DFT results

Calculations on the LaNbO4/4H-SiC interface with dielectric-dependent PBE0 (remark: a learned potential made the glass) yield a calculated energy gap of the insulator of 5.361 eV.